First-principles data

According to HSE06+D3, MoB-type tungsten monoboride has a volume of the conventional unit cell of 159.5 Å³ and a number of atoms in the cell of 16. According to DFT (r2SCAN), NaGeN (space group P6_3mc, #186) has a unit cell volume of 84.55 Å³, a number of atoms in the cell of 6 and a volume per atom of 14.09 Å³. According to r2SCAN+D3(BJ), MgAl2Se4 (space group R-3m) has a volume of the unit cell (hexagonal axes) of 500.5 Å³ and a number of formula units Z of 3. At the r2SCAN+U level, WOF3 (space group P2_12_12_1, #19) shows a volume of the conventional unit cell of 261.6 Å³ and a number of formula units Z of 4.